First-principles data

| compound | space group | theory | remark | result |
|---|---|---|---|---|
| Ag2PdLa | R3m | r2SCAN+D3(BJ)-ATM | - | unit cell volume (hexagonal axes, 12 atoms) 265.5 Å³ |
| IrCo3TaNb | R3m | HSE12 | doubtful: it relaxed to a cell whose proportions differ from the given one's by over 8% | unit cell volume (hexagonal axes, 18 atoms) 256.3 Å³ |
| NbTlBa2O6 | R-3 | DFT (PBEsol) | - | unit cell volume (hexagonal axes) 441.8 Å³; number of formula units Z 3; volume per atom 14.73 Å³ |
| In2Au2Sb | P3m1 | r2SCAN meta-GGA | - | unit cell volume (Z = 1) 122.6 Å³ |
| Mn2FeIr5 | P4/mmm | r2SCAN meta-GGA | - | unit cell volume 109.6 Å³; number of atoms in the cell 8 |
| double perovskite ReLiSr2O6 | Fm-3m | DFT-LDA | - | unit cell volume (40 atoms) 460.5 Å³ |
| WCdMgGeO6 | R3 | r2SCAN meta-GGA | - | unit cell volume (hexagonal axes, 30 atoms) 372.5 Å³ |
| RhLuH3 | Pm-3m | r2SCAN meta-GGA | - | unit cell volume (5 atoms) 46.65 Å³ |